Calculated properties

crystal; symmetry; method; remark; ratio of the best direction's lattice thermal conductivity to the worst's at 300 K by the Boltzmann equation in HSE06; lattice thermal conductivity in its worst direction at 300 K by the Boltzmann equation in HSE06 [W/(m K)]; mean lattice thermal conductivity in HSE06 at 300 K [W/(m K)]
Y6C2O2N; C2/m; Boltzmann equation in the hybrid HSE06; "without scattering by electrons; metallic, and in good metals electrons carry most of the heat; the lattice part leaves out scattering by electrons, so may be too high"; 1.38; 6.20; 7.65